Ba2OSb2Sr2 (I4/mmm, tetragonal) by r2SCAN -> volume of the unit cell (14 atoms) 465.1 Å³